BaLa4As4S (I4/mmm) by r²SCAN+rVV10 => magnetic moment 0.00 μB per formula unit
K3VO3(OH) (P21/m) by r²SCAN+U+rVV10 (remark: the magnetic order is undecided) => magnetic moment 1.00 μB per formula unit
RhVOF4 (P-1) by r²SCAN+U => magnetic moment 0.00 μB per formula unit
Cu2RuBr6 (R-3) by r²SCAN+rVV10 (remark: another spin order may be lower) => magnetic moment 2.00 μB per formula unit
Nb5Fe (P4/mmm) by DFT-r2SCAN (remark: doubtful) => magnetic moment 0.38 μB per formula unit
TlYSe2 (P63/mmc) by r²SCAN+rVV10 => magnetic moment 0.00 μB per formula unit
m-ZrO2 by r²SCAN+U => magnetic moment 0.00 μB per formula unit
InAl4As5 (P21) by DFT-r2SCAN => magnetic moment 0.00 μB per formula unit
Na6TeO6 (R-3) by DFT-r2SCAN => magnetic moment 0.00 μB per formula unit
Ni2Ge3O8 (C2/m) by DFT-PBEsol (remark: other calculations of this phase find no net moment) => magnetic moment 4.00 μB per formula unit
ReVS4 (P-3m1) by DFT (LDA) => magnetic moment 0.00 μB per formula unit
Sr2LaGeN (Pnma) by DFT-r2SCAN => magnetic moment 0.00 μB per formula unit
Pr2CuTl (Fm-3m) by DFT-r2SCAN (remark: 4f moments left out) => magnetic moment 0.49 μB per formula unit
Ca9W2O9 (P4/nmm) by DFT-r2SCAN => magnetic moment 0.00 μB per formula unit
AuIn4 (P4/mcc) by r²SCAN+rVV10 => magnetic moment 0.00 μB per formula unit
AgInTeSe (I212121) by r²SCAN+rVV10 => magnetic moment 0.00 μB per formula unit
Tl2ZrS3 (P21/m) by DFT-r2SCAN => magnetic moment 0.00 μB per formula unit
MoO3·H2O (Cc) by r²SCAN+rVV10 => magnetic moment 0.00 μB per formula unit
Sc2Ni (Pnma) by DFT-r2SCAN => magnetic moment 0.00 μB per formula unit
CoNi2RhIr (P21/m) by DFT-r2SCAN => magnetic moment 4.70 μB per formula unit
GdPt2HgIn6 (I4/mmm) by DFT-r2SCAN => magnetic moment 0.00 μB per formula unit
Pd5Ni (P4/mmm) by PBEsol+SOC => magnetic moment 2.29 μB per formula unit
BiSn3Se4Br (Cm) by r²SCAN+rVV10 => magnetic moment 0.00 μB per formula unit
V2Mo2SSe7 (P3m1) by DFT-PBE (remark: another spin order may be lower) => magnetic moment 1.68 μB per formula unit
AcAuSn (P63mc) by r²SCAN+rVV10 => magnetic moment 0.00 μB per formula unit
CrCoNiPt (Pmmm) by DFT-HSE06 (remark: another spin order may be lower) => magnetic moment 7.23 μB per formula unit
Si2OCl6 (C2/c) by r²SCAN+rVV10 => magnetic moment 0.00 μB per formula unit
LaCr2P2 (I4/mmm) by DFT-r2SCAN (remark: other calculations of this phase find no net moment) => magnetic moment 4.69 μB per formula unit
TiCl3 (Pm-3m) by rev-vdW-DF2 (remark: the magnetic order is undecided) => magnetic moment 0.99 μB per formula unit
Mg2Ga (Pnma) by DFT-r2SCAN => magnetic moment 0.00 μB per formula unit
PdCo3 (R-3m) by DFT-PBEsol => magnetic moment 5.42 μB per formula unit
Cr3Ni5 (Cmmm) by DFT-r2SCAN => magnetic moment 4.4 μB per formula unit